According to DFT-r2SCAN, Rb2SrSe2O6 [R-3m] has an E(VB) − E(VB−1) of 0.22 eV.
At the DFT-r2SCAN level, PdMgCa2Sr [P4/mmm] shows a PDOS(E_F) of strontium 4d orbitals per eV per atom of Sr of 0.82, a PDOS(E_F) of calcium 3d orbitals per eV per atom of Ca of 0.41 and a PDOS(E_F) of palladium 4d orbitals per eV per atom of Pd of 0.068.
Experiment gives PbF2 (Fm-3m) a shear modulus of 22.97 GPa (fluorite, single crystal, 300 K, Hill average of single-crystal constants, ultrasonic pulse), a Young's modulus of 60.6 GPa (β), a Poisson's ratio of 0.33 (β), a C11 of 88.8 GPa (cubic, single crystal, 300 K) and a C12 of 47.2 GPa (cubic, single crystal, 300 K). According to LAK, PbF2 [Fm-3m] has a G (polycrystalline average) of 23.8 GPa, an E_iso of 64.7 GPa, an aggregate Poisson's ratio of 0.357, an elastic stiffness constant C11 of 109 GPa, an elastic stiffness constant C12 of 58.5 GPa and an elastic stiffness constant C13 of 58.5 GPa.
According to DFT-r2SCAN, CrBeNaSe3 [Cmcm] has a total magnetic moment per atom of 0.00 Bohr magnetons per atom.
According to r²SCAN+U, Mn3Co2O8 [Pmn2_1] has a total magnetic moment per atom of 0.23 Bohr magnetons per atom.
According to r²SCAN+rVV10, an InGaAs2(001) [P-4m2] [zincblende (100)]/MgSiAs2(001) [I-42d] stack, coincidence cell 2 has a minimum film–substrate interatomic distance of 2.37 Å.
At the DFT-r2SCAN level, YEuSi4N7 [P6_3mc] shows a heat of formation of -1.46 eV atom⁻¹.
According to DFT-r2SCAN, Hf2ThN4 [Cmcm] has a 6d-projected electron count per Th site in the occupied bands of 1.6, a thorium 6d band centre (filled states only, Fermi level at zero) of -3.10 eV, a 5f-projected electron count per Th site in the occupied bands of 0.7, a thorium 5f band centre (filled states only, Fermi level at zero) of -1.96 eV, a 5d-projected electron count per Hf site in the occupied bands of 1.9 and a hafnium 5d band centre (filled states only, Fermi level at zero) of -3.19 eV.
According to DFT-r2SCAN, Ti2Cu2O5 [C2/m] (remark: the magnetic order is undecided) has a maximum on-site magnetic moment of 0.10 Bohr magnetons, a μ_0M of 0.00 T and a Fermi-level spin polarization magnitude of 0.00 %.
According to DFT-HSE06, Ga4Ca2Sr [Immm] has a lowest zone-center optical phonon frequency (negative if imaginary) of 69.26 cm^-1.
At the r²SCAN+rVV10 level, OsCuCl6 [C2/m] shows an electron effective mass for density of states calculations of 6.7 m_e, a conduction band effective density of states N_c at 300 K of 4.3e+20 cm⁻³, an energy separation to the next conduction band of the same spin of 0.61 eV, a valence-band hole effective mass of 2.5 m_e, a hole density-of-states effective mass of 8.4 m_e and a N_v at 300 K of 6.2e+20 cm⁻³.
According to DFT-r2SCAN, Tc2SrF11 [I4/mcm] has a heat of formation of -2.78 eV atom⁻¹.
According to r²SCAN+rVV10 shifted to the HSE06 gap, TcRb2Br4Cl2 [I4/mmm] has a calculated offset of the absorption onset above the band gap of 0.26 eV, a direct absorption onset at α = 10 μm⁻¹ of 2.99 eV, a direct-transition absorption coefficient α(589 nm) of 0.00 per μm and an ideal solar conversion efficiency of a 0.5 micron thick PV cell without phonon-assisted absorption of 4.9 %.
At the DFT-r2SCAN level, BeSr2Si2O7 [P-42_1m] shows a K_0 of 113 GPa.
According to DFT-r2SCAN, Bi3Sn3Zr10 [P-62m] has an average volume per atom of 23.3 A^3/atom.
At the DFT-r2SCAN level, GaRh5Mg2P2 [P4/mbm] shows a heat of formation of -0.76 eV atom⁻¹.